We ran DFT-r2SCAN on CaYPt2Ga4 (Amm2) and found that its reflectance (450 nm) is 50 %, its reflectance (550 nm) is 55 %, its reflectance (633 nm) is 53 % and its reflectance (650 nm) is 52 %.
We ran DFT-r2SCAN on orthorhombic BaIrGe2 (Cmcm, no. 63) and found that its reflectance (450 nm) is 38 %, its reflectance (550 nm) is 39 %, its reflectance (633 nm) is 42 % and its reflectance (650 nm) is 43 %.